First-principles data

At the r2SCAN level, tetragonal Y₂Pt₉Ge [P4/mmm] shows an elastic stiffness C11 of 248 GPa, an elastic stiffness C12 of 170 GPa, an elastic stiffness C13 of 170 GPa, an elastic stiffness C33 of 264 GPa, an elastic stiffness C44 of 82.3 GPa and an elastic stiffness C66 of 75.6 GPa.

According to r²SCAN+rVV10, orthorhombic Rb₂MnSiS₄ [Fddd] has an elastic stiffness C44 of 7.9 GPa, an elastic stiffness C55 of 8.1 GPa and an elastic stiffness C66 of 10.9 GPa.

At the r2SCAN level, NbNiRu [Amm2] shows an elastic stiffness C44 of 132 GPa, an elastic stiffness C55 of 89.1 GPa and an elastic stiffness C66 of 130 GPa.

At the r2SCAN level, monoclinic La₄Rh₂Pd₅ [P2/m] shows an elastic stiffness C11 of 153 GPa, an elastic stiffness C12 of 65.9 GPa, an elastic stiffness C13 of 81.4 GPa, an elastic stiffness C22 of 138 GPa, an elastic stiffness C23 of 71.9 GPa and an elastic stiffness C33 of 140 GPa.

According to r2SCAN, FeCoSn4 [I422] has an elastic stiffness C11 of 169 GPa, an elastic stiffness C12 of 25.2 GPa, an elastic stiffness C13 of 44.1 GPa, an elastic stiffness C33 of 174 GPa, an elastic stiffness C44 of 38.7 GPa and an elastic stiffness C66 of 59.4 GPa.

According to r²SCAN+rVV10, monoclinic La₆InTe₅ [C2/m] has an elastic stiffness C44 of 48.5 GPa, an elastic stiffness C55 of 48.5 GPa, an elastic stiffness C66 of 31.6 GPa, an elastic stiffness C15 of -23.6 GPa, an elastic stiffness C25 of 23.2 GPa and an elastic stiffness C35 of 0.2 GPa.

According to r²SCAN+U, tetragonal CrRhGeO₆ [P4₂nm] has an elastic stiffness C11 of 312 GPa, an elastic stiffness C12 of 225 GPa, an elastic stiffness C13 of 165 GPa, an elastic stiffness C33 of 511 GPa, an elastic stiffness C44 of 135 GPa and an elastic stiffness C66 of 234 GPa.

According to r2SCAN, monoclinic Ba₂In₃Ge₂ [C2/m] has an elastic stiffness C46 of 2.7 GPa.